Computed values

With DFT (r2SCAN), we obtain for NaTlO (#160) a formation energy per atom of -1.06 eV atom⁻¹.
Calculations on SrCaCu₂O₄ (#38) with rev-vdW-DF2 yield a formation energy per atom of -1.89 eV atom⁻¹.
Calculations on CuFe₄CrO₈ (#12) with r2SCAN+U yield a formation energy per atom of -1.65 eV atom⁻¹.
With DFT-PBE, we obtain for HoMo₆S₈ (#148) a formation energy per atom of -0.92 eV atom⁻¹.
With rev-vdW-DF2, we obtain for ZnGeO₂ (#36) a formation energy per atom of -1.32 eV atom⁻¹.
With DFT (r2SCAN), we obtain for Na5GaS4 (P-421c) a formation energy per atom of -1.20 eV atom⁻¹.
Calculations on WMoGe2Si2 (Amm2) with DFT-PBE yield a formation energy per atom of -0.20 eV atom⁻¹.
Calculations on PbGe (#216) with PET-OMat-S (machine-learned potential) yield a formation energy per atom of 0.25 eV atom⁻¹.